Compound	Symmetry	Functional	Result
BaNd2CuO5	P4/mbm	DFT (r2SCAN)	phonon contribution to the Helmholtz free energy (T = 50 K) 50 meV atom⁻¹; phonon contribution to the Helmholtz free energy (T = 100 K) 47 meV atom⁻¹; phonon contribution to the Helmholtz free energy (T = 200 K) 34 meV atom⁻¹; phonon contribution to the Helmholtz free energy (T = 298 K) 12 meV atom⁻¹; phonon contribution to the Helmholtz free energy (T = 600 K) -95 meV atom⁻¹; phonon contribution to the Helmholtz free energy (T = 1000 K) -294 meV atom⁻¹
Al1 P1 S3 Se1	P1, No. 1	DFT (r2SCAN)	phonon contribution to the Helmholtz free energy (T = 50 K) 49 meV atom⁻¹; phonon contribution to the Helmholtz free energy (T = 100 K) 46 meV atom⁻¹; phonon contribution to the Helmholtz free energy (T = 200 K) 32 meV atom⁻¹; phonon contribution to the Helmholtz free energy (T = 298 K) 9 meV atom⁻¹; phonon contribution to the Helmholtz free energy (T = 600 K) -102 meV atom⁻¹; phonon contribution to the Helmholtz free energy (T = 1000 K) -305 meV atom⁻¹
Cl1 O4 Pb1 Re1	Pmn21, No. 31	DFT (r2SCAN)	phonon contribution to the Helmholtz free energy (T = 50 K) 58 meV atom⁻¹; phonon contribution to the Helmholtz free energy (T = 100 K) 52 meV atom⁻¹; phonon contribution to the Helmholtz free energy (T = 200 K) 33 meV atom⁻¹; phonon contribution to the Helmholtz free energy (T = 298 K) 5 meV atom⁻¹; phonon contribution to the Helmholtz free energy (T = 600 K) -119 meV atom⁻¹; phonon contribution to the Helmholtz free energy (T = 1000 K) -337 meV atom⁻¹
Ba2 Hf1 N4 Zr1	P4mm, No. 99	DFT (r2SCAN)	phonon contribution to the Helmholtz free energy (T = 50 K) 53 meV atom⁻¹; phonon contribution to the Helmholtz free energy (T = 100 K) 50 meV atom⁻¹; phonon contribution to the Helmholtz free energy (T = 200 K) 35 meV atom⁻¹; phonon contribution to the Helmholtz free energy (T = 298 K) 12 meV atom⁻¹; phonon contribution to the Helmholtz free energy (T = 600 K) -97 meV atom⁻¹; phonon contribution to the Helmholtz free energy (T = 1000 K) -299 meV atom⁻¹
Al1 O6 Ru1 Sr1	P312, No. 149	DFT (r2SCAN)	phonon contribution to the Helmholtz free energy (T = 50 K) 70 meV atom⁻¹; phonon contribution to the Helmholtz free energy (T = 100 K) 68 meV atom⁻¹; phonon contribution to the Helmholtz free energy (T = 200 K) 59 meV atom⁻¹; phonon contribution to the Helmholtz free energy (T = 298 K) 42 meV atom⁻¹; phonon contribution to the Helmholtz free energy (T = 600 K) -43 meV atom⁻¹; phonon contribution to the Helmholtz free energy (T = 1000 K) -211 meV atom⁻¹
Ta4AlC3	P63/mmc	DFT (r2SCAN)	phonon contribution to the Helmholtz free energy (T = 50 K) 64 meV atom⁻¹; phonon contribution to the Helmholtz free energy (T = 100 K) 62 meV atom⁻¹; phonon contribution to the Helmholtz free energy (T = 200 K) 50 meV atom⁻¹; phonon contribution to the Helmholtz free energy (T = 298 K) 31 meV atom⁻¹; phonon contribution to the Helmholtz free energy (T = 600 K) -63 meV atom⁻¹; phonon contribution to the Helmholtz free energy (T = 1000 K) -244 meV atom⁻¹
Mo1 O5 Si1 Sr1	C2/c, No. 15	r2SCAN+U	phonon contribution to the Helmholtz free energy (T = 50 K) 76 meV atom⁻¹; phonon contribution to the Helmholtz free energy (T = 100 K) 74 meV atom⁻¹; phonon contribution to the Helmholtz free energy (T = 200 K) 66 meV atom⁻¹; phonon contribution to the Helmholtz free energy (T = 298 K) 51 meV atom⁻¹; phonon contribution to the Helmholtz free energy (T = 600 K) -30 meV atom⁻¹; phonon contribution to the Helmholtz free energy (T = 1000 K) -192 meV atom⁻¹
Mg6 S5 Se1	C2/m, No. 12	DFT (r2SCAN)	phonon contribution to the Helmholtz free energy (T = 50 K) 40 meV atom⁻¹; phonon contribution to the Helmholtz free energy (T = 100 K) 38 meV atom⁻¹; phonon contribution to the Helmholtz free energy (T = 200 K) 26 meV atom⁻¹; phonon contribution to the Helmholtz free energy (T = 298 K) 3 meV atom⁻¹; phonon contribution to the Helmholtz free energy (T = 600 K) -108 meV atom⁻¹; phonon contribution to the Helmholtz free energy (T = 1000 K) -315 meV atom⁻¹
Al1 Sb2 Ti5	I4/mcm, No. 140	DFT (r2SCAN)	phonon contribution to the Helmholtz free energy (T = 50 K) 38 meV atom⁻¹; phonon contribution to the Helmholtz free energy (T = 100 K) 36 meV atom⁻¹; phonon contribution to the Helmholtz free energy (T = 200 K) 21 meV atom⁻¹; phonon contribution to the Helmholtz free energy (T = 298 K) -4 meV atom⁻¹; phonon contribution to the Helmholtz free energy (T = 600 K) -122 meV atom⁻¹; phonon contribution to the Helmholtz free energy (T = 1000 K) -337 meV atom⁻¹
europium iron arsenide	I4/mmm, No. 139	DFT (r2SCAN)	phonon contribution to the Helmholtz free energy (T = 50 K) 28 meV atom⁻¹; phonon contribution to the Helmholtz free energy (T = 100 K) 23 meV atom⁻¹; phonon contribution to the Helmholtz free energy (T = 200 K) 1 meV atom⁻¹; phonon contribution to the Helmholtz free energy (T = 298 K) -32 meV atom⁻¹; phonon contribution to the Helmholtz free energy (T = 600 K) -175 meV atom⁻¹; phonon contribution to the Helmholtz free energy (T = 1000 K) -426 meV atom⁻¹
L12 Cu3Au	Pm-3m, No. 221	DFT (r2SCAN)	phonon contribution to the Helmholtz free energy (T = 50 K) 26 meV atom⁻¹; phonon contribution to the Helmholtz free energy (T = 100 K) 21 meV atom⁻¹; phonon contribution to the Helmholtz free energy (T = 200 K) 0.0 meV atom⁻¹; phonon contribution to the Helmholtz free energy (T = 298 K) -33 meV atom⁻¹; phonon contribution to the Helmholtz free energy (T = 600 K) -178 meV atom⁻¹; phonon contribution to the Helmholtz free energy (T = 1000 K) -429 meV atom⁻¹
ZrNi2P2	I4/mmm	DFT (r2SCAN)	phonon contribution to the Helmholtz free energy (T = 50 K) 42 meV atom⁻¹; phonon contribution to the Helmholtz free energy (T = 100 K) 40 meV atom⁻¹; phonon contribution to the Helmholtz free energy (T = 200 K) 26 meV atom⁻¹; phonon contribution to the Helmholtz free energy (T = 298 K) 2 meV atom⁻¹; phonon contribution to the Helmholtz free energy (T = 600 K) -112 meV atom⁻¹; phonon contribution to the Helmholtz free energy (T = 1000 K) -321 meV atom⁻¹
Ba2 Ir1 O4	I41/acd, No. 142	DFT (r2SCAN)	phonon contribution to the Helmholtz free energy (T = 50 K) 46 meV atom⁻¹; phonon contribution to the Helmholtz free energy (T = 100 K) 44 meV atom⁻¹; phonon contribution to the Helmholtz free energy (T = 200 K) 29 meV atom⁻¹; phonon contribution to the Helmholtz free energy (T = 298 K) 5 meV atom⁻¹; phonon contribution to the Helmholtz free energy (T = 600 K) -109 meV atom⁻¹; phonon contribution to the Helmholtz free energy (T = 1000 K) -317 meV atom⁻¹
In2 S2 Se2 Zn1	C2, No. 5	r2SCAN+rVV10	phonon contribution to the Helmholtz free energy (T = 50 K) 31 meV atom⁻¹; phonon contribution to the Helmholtz free energy (T = 100 K) 26 meV atom⁻¹; phonon contribution to the Helmholtz free energy (T = 200 K) 5 meV atom⁻¹; phonon contribution to the Helmholtz free energy (T = 298 K) -27 meV atom⁻¹; phonon contribution to the Helmholtz free energy (T = 600 K) -167 meV atom⁻¹; phonon contribution to the Helmholtz free energy (T = 1000 K) -411 meV atom⁻¹
beta′-Mg9Si5	-	DFT (r2SCAN)	phonon contribution to the Helmholtz free energy (T = 50 K) 40 meV atom⁻¹; phonon contribution to the Helmholtz free energy (T = 100 K) 38 meV atom⁻¹; phonon contribution to the Helmholtz free energy (T = 200 K) 25 meV atom⁻¹; phonon contribution to the Helmholtz free energy (T = 298 K) 2 meV atom⁻¹; phonon contribution to the Helmholtz free energy (T = 600 K) -110 meV atom⁻¹; phonon contribution to the Helmholtz free energy (T = 1000 K) -317 meV atom⁻¹
Fe7 Ir1	Im-3m, No. 229	DFT (r2SCAN)	phonon contribution to the Helmholtz free energy (T = 50 K) 39 meV atom⁻¹; phonon contribution to the Helmholtz free energy (T = 100 K) 37 meV atom⁻¹; phonon contribution to the Helmholtz free energy (T = 200 K) 24 meV atom⁻¹; phonon contribution to the Helmholtz free energy (T = 298 K) 0.0 meV atom⁻¹; phonon contribution to the Helmholtz free energy (T = 600 K) -113 meV atom⁻¹; phonon contribution to the Helmholtz free energy (T = 1000 K) -323 meV atom⁻¹
F3 O1 Rb1 V1	Pbam, No. 55	r2SCAN+U	phonon contribution to the Helmholtz free energy (T = 50 K) 52 meV atom⁻¹; phonon contribution to the Helmholtz free energy (T = 100 K) 49 meV atom⁻¹; phonon contribution to the Helmholtz free energy (T = 200 K) 33 meV atom⁻¹; phonon contribution to the Helmholtz free energy (T = 298 K) 9 meV atom⁻¹; phonon contribution to the Helmholtz free energy (T = 600 K) -105 meV atom⁻¹; phonon contribution to the Helmholtz free energy (T = 1000 K) -313 meV atom⁻¹
Ba2Fe2OS2F2	I4/mmm	DFT (r2SCAN)	phonon contribution to the Helmholtz free energy (T = 50 K) 36 meV atom⁻¹; phonon contribution to the Helmholtz free energy (T = 100 K) 32 meV atom⁻¹; phonon contribution to the Helmholtz free energy (T = 200 K) 16 meV atom⁻¹; phonon contribution to the Helmholtz free energy (T = 298 K) -12 meV atom⁻¹; phonon contribution to the Helmholtz free energy (T = 600 K) -137 meV atom⁻¹; phonon contribution to the Helmholtz free energy (T = 1000 K) -363 meV atom⁻¹
Cu2GaAlTe4	I-4	r2SCAN+rVV10	phonon contribution to the Helmholtz free energy (T = 50 K) 26 meV atom⁻¹; phonon contribution to the Helmholtz free energy (T = 100 K) 21 meV atom⁻¹; phonon contribution to the Helmholtz free energy (T = 200 K) -3 meV atom⁻¹; phonon contribution to the Helmholtz free energy (T = 298 K) -37 meV atom⁻¹; phonon contribution to the Helmholtz free energy (T = 600 K) -187 meV atom⁻¹; phonon contribution to the Helmholtz free energy (T = 1000 K) -445 meV atom⁻¹
Ge1 S2 Sr1	Pm, No. 6	DFT (r2SCAN)	phonon contribution to the Helmholtz free energy (T = 50 K) 31 meV atom⁻¹; phonon contribution to the Helmholtz free energy (T = 100 K) 27 meV atom⁻¹; phonon contribution to the Helmholtz free energy (T = 298 K) -23 meV atom⁻¹; phonon contribution to the Helmholtz free energy (T = 600 K) -158 meV atom⁻¹; phonon contribution to the Helmholtz free energy (T = 1000 K) -398 meV atom⁻¹
Li5 N4 Re1	Pmmn, No. 59	DFT (r2SCAN)	phonon contribution to the Helmholtz free energy (T = 50 K) 80 meV atom⁻¹; phonon contribution to the Helmholtz free energy (T = 100 K) 80 meV atom⁻¹; phonon contribution to the Helmholtz free energy (T = 200 K) 74 meV atom⁻¹; phonon contribution to the Helmholtz free energy (T = 298 K) 62 meV atom⁻¹; phonon contribution to the Helmholtz free energy (T = 600 K) -8 meV atom⁻¹; phonon contribution to the Helmholtz free energy (T = 1000 K) -154 meV atom⁻¹
La2 S5 Sn1	Pbam, No. 55	DFT (r2SCAN)	phonon contribution to the Helmholtz free energy (T = 50 K) 33 meV atom⁻¹; phonon contribution to the Helmholtz free energy (T = 100 K) 30 meV atom⁻¹; phonon contribution to the Helmholtz free energy (T = 200 K) 12 meV atom⁻¹; phonon contribution to the Helmholtz free energy (T = 298 K) -17 meV atom⁻¹; phonon contribution to the Helmholtz free energy (T = 600 K) -146 meV atom⁻¹; phonon contribution to the Helmholtz free energy (T = 1000 K) -377 meV atom⁻¹
Cl1 Gd1 Mo1 O4	C2/m, No. 12	DFT (r2SCAN)	phonon contribution to the Helmholtz free energy (T = 50 K) 60 meV atom⁻¹; phonon contribution to the Helmholtz free energy (T = 100 K) 57 meV atom⁻¹; phonon contribution to the Helmholtz free energy (T = 200 K) 43 meV atom⁻¹; phonon contribution to the Helmholtz free energy (T = 298 K) 21 meV atom⁻¹; phonon contribution to the Helmholtz free energy (T = 600 K) -85 meV atom⁻¹; phonon contribution to the Helmholtz free energy (T = 1000 K) -281 meV atom⁻¹
Si(NH3)2F4·2NH3	Cmce	r2SCAN+rVV10	phonon contribution to the Helmholtz free energy (T = 50 K) 219 meV atom⁻¹; phonon contribution to the Helmholtz free energy (T = 100 K) 218 meV atom⁻¹; phonon contribution to the Helmholtz free energy (T = 200 K) 212 meV atom⁻¹; phonon contribution to the Helmholtz free energy (T = 298 K) 201 meV atom⁻¹; phonon contribution to the Helmholtz free energy (T = 600 K) 145 meV atom⁻¹; phonon contribution to the Helmholtz free energy (T = 1000 K) 34 meV atom⁻¹